Calculations on tetragonal CdMg₂O₅Zn₂ (I4̄m2) with hybrid DFT (HSE06) yield a unit cell volume of 253.3 Å³ and a number of formula units Z of 2.

With SevenNet-0 (machine-learned potential), we obtain for cubic MnRh₂Zr (Fm3̄m) a volume of the conventional unit cell (16 atoms) of 259.3 Å³.

With rev-vdW-DF2, we obtain for tetragonal F₆HgLi₂Mg (P4/mmm) a unit cell volume of 157.0 Å³ and a number of formula units Z of 1.

Calculations on cubic Ag₇In (Fm3̄m) with vdW-DF-C09 yield a conventional cell volume (Z = 4) of 557.1 Å³.

With r2SCAN+rVV10, we obtain for triclinic C₁₆H₁₆O₆ (P1̄) a unit cell volume (Z = 1) of 341.6 Å³.

Calculations on trigonal BeSe₂Zn (P3m1) with DFT (PBE) yield a unit cell volume of 81.85 Å³ and a number of atoms in the cell of 4.

With DFT (r2SCAN), we obtain for tetragonal CuEr₂Ga (P4/mmm) a conventional cell volume (Z = 1) of 83.20 Å³.

Calculations on tetragonal As₂Mo₂O₁₁ (P4/n) with r2SCAN+rVV10 yield a unit cell volume of 439.5 Å³, a number of formula units Z of 2 and a volume per atom of 14.65 Å³.

Calculations on orthorhombic I₄LiNa₂Tl (Cmmm) with r2SCAN+D3(BJ) yield a unit cell volume of 536.2 Å³, a number of formula units Z of 2 and a volume per atom of 33.51 Å³.

With DFT (PBEsol), we obtain for orthorhombic AsNbNi (Pnma) a unit-cell volume of 166.4 Å³ and a number of atoms in the cell of 12.

Calculations on orthorhombic MgO₃Sn₂ (Pmmn) with rVV10 yield a volume of the conventional unit cell of 221.4 Å³, a number of atoms in the cell of 12 and a volume per atom of 18.45 Å³.

With DFT (PBEsol), we obtain for NbMoF6 (Fm-3m) a unit cell volume of 538.6 Å³ and a number of formula units Z of 4.

With DFT (r2SCAN), we obtain for trigonal EuLi₂O₄Si (P3₁21) a cell volume of 269.3 Å³, a number of atoms in the cell of 24 and a volume per atom of 11.22 Å³.

Calculations on tetragonal GeMgY (I4/mmm) with PET-OMAD-S (machine-learned potential) yield a unit cell volume of 259.7 Å³ and a number of formula units Z of 4.

Calculations on orthorhombic Cu₂VZn (Pmmm) with DFT (r2SCAN) yield a volume of the unit cell of 298.1 Å³, a number of atoms in the cell of 24 and a volume per atom of 12.42 Å³.

Calculations on orthorhombic CoPTi (Pnma) with DFT (PBE) yield a cell volume V (12 atoms) of 146.5 Å³.